Calculated properties

Q: What does DFT-LDA give for tetragonal TiSiC2 [P-4m2]?
A: The volume of the conventional unit cell (4 atoms) is 45.59 Å³.

Task: estimate the EAM (force field) result for rhombohedral W4Ta [R-3m].
Answer: volume of the conventional unit cell (hexagonal axes) 243.1 Å³, number of formula units Z 3 and volume per atom 16.21 Å³

Q: What does r²SCAN give for Cr23C6-type Fe23B6 [Fm-3m]?
A: The volume of the conventional unit cell (Z = 4) is 1204 Å³ and the volume per atom is 10.38 Å³.

Q: What does GGA-PBEsol give for trigonal InCo2Ge2 [P-3m1]?
A: The volume of the conventional unit cell is 74.51 Å³ and the number of formula units Z is 1.

Task: estimate the PET-OMat-S (machine-learned potential) result for NaCl-type cesium iodide.
Answer: volume of the conventional unit cell 485.8 Å³, number of formula units Z 4 and volume per atom 60.73 Å³

Q: What does r²SCAN give for rhombohedral In2Hf5N3 [R-3m]?
A: The volume of the conventional unit cell (hexagonal axes) is 470.1 Å³ and the number of formula units Z is 3.

Q: What does r²SCAN give for hexagonal Hf3Si3N8 [P-6]?
A: The volume of the conventional unit cell is 188.1 Å³, the number of atoms in the cell is 14 and the volume per atom is 13.44 Å³.

Q: What does r²SCAN give for hexagonal Mn3N [P6322]?
A: The volume of the conventional unit cell (Z = 2) is 94.48 Å³.